Calculations on tetragonal CH$_{14}$CoN$_{11}$O$_7$ in I4$_1$md with r2SCAN+rVV10 yield a number of electrons in occupied 3d states per Co atom of 7.4, an occupied Co 3d band centre relative to the VBM of -0.84 eV, a number of electrons in occupied 2p states per C atom of 2.1, an occupied C 2p band centre relative to the VBM of -5.66 eV, a number of electrons in occupied 2p states per O atom of 4.5 and an occupied O 2p band centre relative to the VBM of -3.50 eV. Calculations on orthorhombic Ba$_2$Au$_3$Zn$_2$ in Cmcm with DFT (r2SCAN) yield a d$_{NN}$(Au–Zn) of 2.67 Å and a d$_{NN}$(Ba–Au) of 3.32 Å. Calculations on Ca4Sn2S3O5 in Pm (-1% biaxial strain in the (001) plane) with hybrid DFT (HSE06) yield a calculated E$_g$^dir of 1.921 eV, an energy difference ΔE with respect to the unstrained lattice of 1.897 meV per atom and a mean biaxial stress (tension positive) of -1.604 GPa. Calculations on CaMgCl4 in P2/m with r2SCAN+rVV10 yield an energy above the convex hull of 40 meV per atom, a cohesive energy E$_c$ of 4.03 eV/atom and a density of 2.30 g cm⁻³. With r2SCAN+U, we obtain for monoclinic CoNbO$_4$ in C2/m a vibrational free energy F$_{vib}$ at T = 50 K of 80 meV per atom, a vibrational free energy F$_{vib}$ at T = 100 K of 79 meV per atom, a vibrational free energy F$_{vib}$ at T = 200 K of 73 meV per atom, a vibrational free energy F$_{vib}$ at T = 298 K of 61 meV per atom, a vibrational free energy F$_{vib}$ at T = 600 K of -10 meV per atom and a vibrational free energy F$_{vib}$ at T = 1000 K of -158 meV per atom. With DFT (r2SCAN), we obtain for monoclinic AlBO$_3$ (aluminum orthoborate) in Cc a density of 3.66 g cm⁻³, an energy above the convex hull of competing phases of 80 meV per atom and a cohesive energy E$_c$ of 6.54 eV/atom. With DFT (r2SCAN), we obtain for rhombohedral Na$_4$CuPu$_3$S$_8$ in R$\bar{3}$m a magnitude of the Cu spin magnetic moment with spin-orbit coupling of 0.20 μB, a magnitude of the Pu spin magnetic moment with spin-orbit coupling of 4.15 μB and a total spin magnetic moment with spin-orbit coupling of 12.52 μB per formula unit. Calculations on free holes in orthorhombic Pt$_2$NiGe in Fmmm with r2SCAN+SOC (remark: The undoped crystal's own electrons and holes change the coefficient by 10 μV/K or more up to 10²¹ per cm³ at 300 K, up to 10²¹ at 600 K and up to 10²¹ at 900 K, and the second set's often at heavier doping and lower temperature too. Those values, of which some even have their sign reversed, hang on the overlap, and on giving electrons and holes the same relaxation time. HSE06 gives these bands no gap) yield a maximum power factor per unit relaxation time (PF/τ) at 300 K of 15 ×10¹⁰ W/(m K² s), a maximum power factor per unit relaxation time (PF/τ) at 600 K of 15 ×10¹⁰ W/(m K² s) and a maximum power factor per unit relaxation time (PF/τ) at 900 K of 2.6 ×10¹⁰ W/(m K² s). Calculations on Pnma Nd2S3(101) on I4/mmm Bi2O2Se(103) with r2SCAN+rVV10 yield a work of separation of 0.742 J/m2, a shortest distance across the interface of 2.28 Å and an interface dipole of 0.204 eV. With r2SCAN and r2SCAN+rVV10, we obtain for triclinic GeSbF$_5$ in P1 (remark: signs depend on the cell's orientation) a linear electro-optic coefficient r$_{13}$ of -1.10 pm/V, a linear electro-optic coefficient r$_{43}$ of 0.99 pm/V, a linear electro-optic coefficient r$_{41}$ of 0.52 pm/V, a linear electro-optic coefficient r$_{52}$ of -0.50 pm/V, a linear electro-optic coefficient r$_{23}$ of 0.31 pm/V and a linear electro-optic coefficient r$_{63}$ of -0.14 pm/V. Calculations on amorphous Co89Zr11 with DFT (r2SCAN) (remark: a learned potential made the glass) yield a density of 8.572 g cm⁻³ and a ΔE$_f$ of 0.010 eV/atom. Calculations on a vacant Sn site in Cu2HgSnSeS3 in Cm with r2SCAN with HSE06 band edges (remark: further charges may be stable) yield a (+/2−) transition level above the valence band of 0.60 eV and a (+/2−) transition level below the conduction band of 0.01 eV. Calculations on triclinic K$_2$SnSe$_3$ in P$\bar{1}$ with r2SCAN+rVV10 yield an occupied Se 4p band centre relative to the VBM of -1.26 eV. With r2SCAN and r2SCAN+rVV10, we obtain for orthorhombic K$_3$MoO(SH)S$_3$ in Pmn2$_1$ a highest LO frequency of the IR-active modes of 2630 cm^-1. Calculations on silicon-nitrogen-oxygen-hydrogen glass (62 at.% Si, 7 at.% N, 7 at.% O and 24 at.% H, 2.115 g/cm3) with r2SCAN+rVV10 (remark: a learned potential made the glass; the alloy has partly unmixed; this method failed its lab check; its conductivities tend to be low) yield a 600 K thermal conductivity by the Allen-Feldman (AF) method of 0.606 W m-1 K-1. With r2SCAN+rVV10, we obtain for NdPt$_2$(111) [Fd$\bar{3}$m] grown on tantalum pentoxide (100) [C2/c] a shortest distance across the interface of 2.30 Å and an interface dipole of -1.05 eV.